Simulation summary

[PET-MAD corrected by r2SCAN, by thermodynamic integration] Al3Zr5N [P63/mcm, No. 193]: latent heat of melting from a potential corrected by density functional theory = 259.2 kJ/mol, ΔV_fus/V (interatomic potential with DFT correction) = 4.7 %, temperature of fusion (T_fus) = 2018 K